r2SCAN meta-GGA run on orthorhombic Ca3InP3 (space group #62) finished: elastic constant C11 = 82.6 GPa, elastic constant C12 = 32.7 GPa, elastic constant C13 = 31.0 GPa, elastic constant C22 = 121 GPa, elastic constant C23 = 34.7 GPa, elastic constant C33 = 75.9 GPa
r2SCAN+rVV10 run on triclinic C7H13NO2 (space group #2) finished: elastic constant C24 = -3.0 GPa, elastic constant C25 = -0.1 GPa, elastic constant C26 = -6.0 GPa, elastic constant C34 = -5.0 GPa, elastic constant C35 = -3.4 GPa, elastic constant C36 = -2.4 GPa
r2SCAN+U run on monoclinic Mn5CrO8 (space group #12) finished: elastic constant C46 = 15.5 GPa
r2SCAN meta-GGA run on monoclinic Nb2O2(Se2O5)(SeO3)2 (space group #7) finished: elastic constant C44 = 23.9 GPa, elastic constant C55 = 26.1 GPa, elastic constant C66 = 14.3 GPa, elastic constant C15 = 14.9 GPa, elastic constant C25 = -6.1 GPa, elastic constant C35 = -21.5 GPa
r2SCAN meta-GGA run on triclinic RbAlAs2O7 (space group #2) finished: elastic constant C24 = 17.8 GPa, elastic constant C25 = -4.9 GPa, elastic constant C26 = -19.1 GPa, elastic constant C34 = 16.2 GPa, elastic constant C35 = -16.6 GPa, elastic constant C36 = -9.4 GPa
r2SCAN+U run on SrNiCoF6 (space group P-31c) finished: elastic constant C11 = 118 GPa, elastic constant C12 = 67.1 GPa, elastic constant C13 = 62.0 GPa, elastic constant C33 = 87.5 GPa, elastic constant C44 = 40.4 GPa, elastic constant C15 = 12.0 GPa
r2SCAN meta-GGA run on Ta2Ni3Se8 (space group Pbam) finished: elastic constant C11 = 38.4 GPa, elastic constant C12 = 12.3 GPa, elastic constant C13 = 10.6 GPa, elastic constant C22 = 63.1 GPa, elastic constant C23 = 14.7 GPa, elastic constant C33 = 154 GPa
r2SCAN meta-GGA run on tetragonal LaPdAl3 (space group #107) finished: elastic constant C11 = 152 GPa, elastic constant C12 = 44.7 GPa, elastic constant C13 = 69.9 GPa, elastic constant C33 = 144 GPa, elastic constant C44 = 51.2 GPa, elastic constant C66 = 47.3 GPa
r2SCAN+U run on MnNb3O6 (space group C2/m) finished: elastic constant C44 = 71.7 GPa, elastic constant C55 = 86.0 GPa, elastic constant C66 = 80.8 GPa, elastic constant C15 = 7.8 GPa, elastic constant C25 = -1.4 GPa, elastic constant C35 = 2.8 GPa
r2SCAN meta-GGA run on Co21Al2B6 (space group Fm-3m) finished: elastic constant C11 = 312 GPa, elastic constant C12 = 190 GPa, elastic constant C44 = 123 GPa
r2SCAN meta-GGA run on orthorhombic TiSnSb (space group #70) finished: elastic constant C44 = 47.2 GPa, elastic constant C55 = 61.8 GPa, elastic constant C66 = 51.1 GPa
r2SCAN meta-GGA run on hexagonal ZrAgZn (space group #194) finished: elastic constant C11 = 212 GPa, elastic constant C12 = 76.5 GPa, elastic constant C13 = 65.1 GPa, elastic constant C33 = 168 GPa, elastic constant C44 = 22.6 GPa
r2SCAN+rVV10 run on rhombohedral BaSrPdAl (space group #160) finished: elastic constant C11 = 34.0 GPa, elastic constant C12 = 24.3 GPa, elastic constant C13 = 8.3 GPa, elastic constant C33 = 29.6 GPa, elastic constant C44 = 4.3 GPa, elastic constant C14 = 1.2 GPa
r2SCAN+rVV10 run on monoclinic C12H8BrFO (space group #9) finished: elastic constant C44 = 1.7 GPa, elastic constant C55 = 2.4 GPa, elastic constant C66 = 7.1 GPa, elastic constant C15 = -1.7 GPa, elastic constant C25 = -1.3 GPa, elastic constant C35 = 0.0 GPa
r2SCAN meta-GGA run on K2GeF6 (space group P63mc) finished: elastic constant C11 = 51.8 GPa, elastic constant C12 = 19.5 GPa, elastic constant C13 = 17.5 GPa, elastic constant C33 = 45.8 GPa, elastic constant C44 = 14.2 GPa
r2SCAN+rVV10 run on ZnSbN (space group Cm) finished: elastic constant C44 = 0.7 GPa, elastic constant C55 = 3.2 GPa, elastic constant C66 = 14.1 GPa, elastic constant C15 = -0.8 GPa, elastic constant C25 = 0.2 GPa, elastic constant C35 = 2.1 GPa
r2SCAN meta-GGA run on tetragonal Nb2Pt9Cu (space group #123) finished: elastic constant C11 = 352 GPa, elastic constant C12 = 205 GPa, elastic constant C13 = 212 GPa, elastic constant C33 = 342 GPa, elastic constant C44 = 128 GPa, elastic constant C66 = 116 GPa
r2SCAN meta-GGA run on LaP2 (space group Cc) finished: elastic constant C46 = 2.6 GPa
r2SCAN+rVV10 run on orthorhombic Ca3ScTe4 (space group #65) finished: elastic constant C11 = 84.3 GPa, elastic constant C12 = 13.5 GPa, elastic constant C13 = 41.9 GPa, elastic constant C22 = 114 GPa, elastic constant C23 = 12.5 GPa, elastic constant C33 = 82.5 GPa
r2SCAN meta-GGA run on Sr2Pd2Sn (space group C2/c) finished: elastic constant C46 = 0.7 GPa
r2SCAN meta-GGA run on tetragonal Ti2Ni2RhIrAl2 (space group #115) finished: elastic constant C11 = 338 GPa, elastic constant C12 = 90.9 GPa, elastic constant C13 = 172 GPa, elastic constant C33 = 256 GPa, elastic constant C44 = 123 GPa, elastic constant C66 = 42.0 GPa
r2SCAN meta-GGA run on orthorhombic Co2NiGe2 (space group #51) finished: elastic constant C11 = 354 GPa, elastic constant C12 = 108 GPa, elastic constant C13 = 104 GPa, elastic constant C22 = 336 GPa, elastic constant C23 = 136 GPa, elastic constant C33 = 339 GPa
r2SCAN meta-GGA run on tetragonal Ag8Au (space group #139) finished: elastic constant C11 = 161 GPa, elastic constant C12 = 69.4 GPa, elastic constant C13 = 97.7 GPa, elastic constant C33 = 131 GPa, elastic constant C44 = 43.8 GPa, elastic constant C66 = 15.9 GPa
r2SCAN meta-GGA run on C-type aluminum metaphosphate finished: elastic constant C11 = 173 GPa, elastic constant C12 = 42.1 GPa, elastic constant C13 = 20.8 GPa, elastic constant C22 = 144 GPa, elastic constant C23 = 32.1 GPa, elastic constant C33 = 130 GPa